1. Cs2Ni(PO4)(OH) [P21, No. 4]: r2SCAN meta-GGA cell volume V (20 atoms) 350.6 Å³
2. ThOTe [P4/nmm, No. 129]: r2SCAN meta-GGA cell volume V 146.4 Å³, number of formula units Z 2
3. Ca3CuZr2N4 [R3m, No. 160]: r2SCAN+rVV10 cell volume V (hexagonal axes) 447.6 Å³, number of formula units Z 3
4. NaLi2Al3Sb2Te2Br2 [P-4m2, No. 115]: r2SCAN+rVV10 cell volume V 351.4 Å³, number of formula units Z 1